Simulation summary

Q: What does r²SCAN+rVV10 give for V substituting for Hf in Ba2YHfO6 [Fm-3m] (1 in 4) (remark: doubtful: the cells may be in different spin or electronic states, so their differences needn't come from the stated change)?
A: The energy of substitution is 1.07 eV.

Q: What does r2SCAN give for tetragonal Ti2MoZn [P4/mmm]?
A: The V_zz at the Ti nucleus is 2.75 ×10²¹ V/m², the Ti-site field-gradient asymmetry parameter is 0.22, the magnitude of e²qQ/h at the Ti site is 16.4 MHz, the maximum titanium nuclear quadrupole resonance (NQR) frequency is 3.50 MHz, the V_zz at the Mo nucleus is -8.01 ×10²¹ V/m² and the Mo-site field-gradient asymmetry parameter is 0.00.

Q: What does HSE06 give for a titanium-on-aluminum substitution adjacent to interstitial hydrogen in aluminum nitride?
A: The total magnetic moment in charge state +2 is 0 Bohr magnetons, the total magnetic moment in charge state 0 is 0 Bohr magnetons, the total magnetic moment in charge state -1 is 1 Bohr magnetons and the total magnetic moment in charge state -2 is 2 Bohr magnetons.

Q: What does r²SCAN+rVV10 give for tetragonal indium(I) selenide [I4_1/amd]?
A: The lightness in the CIE L*a*b* color space is 77, the a* coordinate in CIELAB color space is 3, the b* coordinate in CIELAB colour space is -4 and the C* is 5.

Task: estimate the HSE06 result for alpha-copper pyrophosphate.
Answer: calculated bandgap 4.33 eV

Q: What does r²SCAN+rVV10 give for MnCr3Te8 [R-3m]?
A: The calculated band gap with SOC is 0.00 eV.

Q: What does r²SCAN+rVV10 give for P21/m PbTi3O7(100) on P42/mnm MgF2(100)?
A: The separation work is 0.21 J/m², the shortest interatomic distance across the interface is 2.16 Å and the interface dipole potential is -1.06 eV.

Q: What does r²SCAN+rVV10 give for CsK3In2Cl6 [C2/m]?
A: The magnitude of e²qQ/h at the In site is 37.8 MHz and the maximum indium nuclear quadrupole resonance (NQR) frequency is 6.27 MHz.

Q: What does r2SCAN give for orthorhombic Zn2TaN3 [Cmc2_1] (T/K = 300)?
A: The frequency at 50% cumulative lattice thermal conductivity for 100 nm grains is 85 cm⁻¹ and the frequency at 90% cumulative lattice thermal conductivity for 100 nm grains is 171 cm⁻¹.

Task: estimate the r²SCAN+rVV10 result for the tungsten (110) [Im-3m]/hafnium monosilicide (110) [Pnma] interface.
Answer: separation work 4.08 J/m², shortest interatomic distance across the interface 2.46 Å and work function of W minus that of HfSi 0.98 eV

Q: What does r²SCAN+rVV10 give for the antimony (0001) [R-3m]/gallium nitride (11-20) [P6_3mc] interface?
A: The shortest interatomic distance across the interface is 2.16 Å and the interface dipole potential is -0.56 eV.

Q: What does r²SCAN+rVV10 with HSE06 band edges give for a nitrogen-on-sulfur substitution in monoclinic CsKZrS3 [C2/c] (at (0.22, 0.04, 0.5), Wyckoff 8f)?
A: The zero-phonon line for electron capture in charge state 0 is 2.01 eV, the relaxation energy E_rel (electron capture, initial charge 0) is 0.83 eV, the average phonon energy for electron capture in charge state 0 is 27 meV, the HR factor S, lower limit (e⁻ capture, charge state 0) is 30.8, the classical electron capture barrier ΔE_b (initial charge 0) is 0.42 eV and the photoluminescence peak energy for radiative recombination of a conduction-band electron with the defect in charge state 0 is 1.18 eV.

Task: estimate the r2SCAN result for monoclinic LaMnN3 [C2/m].
Answer: V_zz at the La nucleus 13.7 ×10²¹ V/m², La-site field-gradient asymmetry parameter 0.08, magnitude of e²qQ/h at the La site 68.2 MHz, maximum lanthanum nuclear quadrupole resonance (NQR) frequency 14.6 MHz, V_zz at the Mn nucleus -1.24 ×10²¹ V/m² and Mn-site field-gradient asymmetry parameter 0.17

Task: estimate the r2SCAN result for tetragonal Cs2RbCdH5 [I4/mcm].
Answer: m*_DOS (electrons) 0.51 m_e, N_c at 300 K 9.1e+18 cm⁻³, energy separation between the two lowest conduction bands 0.24 eV, effective hole mass 1.0 m_e, m*_DOS,h 1.0 m_e and valence band effective density of states N_v at 300 K 2.6e+19 cm⁻³

Q: What does r²SCAN with HSE06 band edges give for a lithium-on-calcium substitution in monoclinic calcium acid pyrophosphate [C2/c] (at the chemical potential limit most favorable to the defect) (remark: further charges may be stable)?
A: The defect formation enthalpy with the Fermi energy at midgap is -0.18 eV.

Task: estimate the HSE06+D3 result for tetragonal In2GeTe [I-42d].
Answer: calculated E_g^dir 0.65 eV, density 5.71 g/cc and signed distance to the hull of all other phases (positive above) 47 meV/atom